| Crystal | Space group | System | Functional | Remark | Lattice thermal conductivity along the b axis at 300 K (BTE, r2SCAN+U) with the atomic mass of one element modified [W/mK] | Phonon thermal conductivity in the c direction at 300 K from the BTE with r2SCAN+U force constants and an artificial mass for one element [W/mK] |
|---|---|---|---|---|---|---|
| BaCr2O4 | Pmmn | temperature: 300, mass of: Ba, mass: 40.0 | Boltzmann equation in r2SCAN+U, with Ba's mass set to 40 | without scattering by spins | 8.89 | 23.31 |